DFT (r2SCAN) run on CaAuIn4 [Cmcm, #63] finished: calcium electric field gradient (Vzz) = 1.90 ×10²¹ V/m², calcium electric field gradient (EFG) asymmetry parameter = 0.34, magnitude of the Ca quadrupole coupling constant = 1.87 MHz, highest ν_NQR(Ca) = 0.397 MHz
DFT (r2SCAN) run on Li4Sr3Ge2N6 [C2/m] finished: lithium electric field gradient (Vzz) = 0.25 ×10²¹ V/m², lithium electric field gradient (EFG) asymmetry parameter = 0.21, magnitude of the Li quadrupole coupling constant = 0.240 MHz, highest ν_NQR(Li) = 0.121 MHz, germanium electric field gradient (Vzz) = 10.2 ×10²¹ V/m², germanium electric field gradient (EFG) asymmetry parameter = 0.94
r²SCAN+U run on AgCuRuO4 [Imma, #74] finished: ruthenium electric field gradient (Vzz) = 5.91 ×10²¹ V/m², ruthenium electric field gradient (EFG) asymmetry parameter = 0.90, magnitude of the Ru quadrupole coupling constant = 65.8 MHz, highest ν_NQR(Ru) = 17.7 MHz
r²SCAN+rVV10 run on FrPdTe [C2/m] finished: tellurium electric field gradient (Vzz) = -35.9 ×10²¹ V/m², tellurium electric field gradient (EFG) asymmetry parameter = 0.13